DFT results

Compound & Space group & Case & Functional & Result \\
\hline
Nb$_5$Te$_4$(100)/tungsten monoboride (001) interface & - & - & r2SCAN+rVV10 & W$_{sep}$ 1.28 J/m^2; shortest interatomic distance across the interface 2.30 angstrom; contact potential -0.631 eV \\
ilmenite-type CuVO$_3$ & R$\bar{3}$, #148 & Si$_{V}$, in the growth environment that most promotes this defect & r2SCAN with HSE06 band edges & energy of defect formation with the Fermi level at the gap centre 1.49 eV \\
strontium peroxide (001) on lead selenide (100) & - & - & r2SCAN+rVV10 with HSE06 band edges & E$_v$(film) - E$_v$(substrate) -1.63 eV \\
Ba$_4$Mg$_3$ & R$\bar{3}$m, #166 & - & r2SCAN & calculated band-gap energy 0.00 eV \\
Au$_{12}$CuIn$_3$ & P4/mmm, #123 & Pb$_{In}$ (site 1 of 2), substituted fraction x = 1/6 & PET-OMAD-S (machine-learned potential) & energy of substitution 0.90 eV \\
TiW & P4/nmm, #129 & - & optB88-vdW & calculated band-gap energy 0.00 eV \\
Eu2Re6S11 & R-3c & - & r2SCAN & Re quadrupolar coupling constant C$_Q$ (absolute value) 456 MHz; max. NQR freq. (Re) 131 MHz \\
Cs2PdI2Cl4 & I4/mmm & electrons & HSE06 + SOC & Seebeck coefficient α for a doping density of 1e+18/cm³ at 300 K -477 μV/K; Seebeck coefficient α for a doping density of 1e+19/cm³ at 300 K -284 μV/K; Seebeck coefficient α for a doping density of 1e+20/cm³ at 300 K -128 μV/K; Seebeck coefficient α for a doping density of 1e+21/cm³ at 300 K -32 μV/K \\
Ca3ZnO & Pm-3m & - & r2SCAN+rVV10 & K$_0$ 53 GPa \\
C$_{26}$H$_{22}$N$_4$O$_2$ & P$\bar{1}$, #2 & - & r2SCAN+rVV10 & elastic stiffness constant C$_{11}$ 31.1 GPa; elastic stiffness constant C$_{12}$ 14.6 GPa; elastic stiffness constant C$_{13}$ 11.6 GPa; elastic stiffness constant C$_{22}$ 14.0 GPa; elastic stiffness constant C$_{23}$ 8.5 GPa; elastic stiffness constant C$_{33}$ 24.2 GPa \\
ScZr4TiSi4 & P4/m & - & r2SCAN & K$_0$ 132 GPa \\
RbCrS2 & R-3m & - & r2SCAN & m*$_{DOS}$ (electrons) 1.3 mₑ; N$_c$ at 300 K 3.9e+19 per cm³; gap to the next-higher conduction band in the same spin channel 0.58 eV; ΔE from CBM to opposite-spin CBM 0.25 eV; effective mass of a hole (m*$_h$) 2.2 mₑ; m$_h$* (DOS) 4.8 mₑ \\